Computed values

We ran GGA-PBE on h-ScN (P63/mmc) and found that its cell volume V is 54.07 Å³ and its number of atoms in the cell is 4.
We ran r²SCAN on cubic SrTaO₃ and found that its cell volume V is 65.53 Å³, its number of formula units Z is 1 and its volume per atom is 13.11 Å³.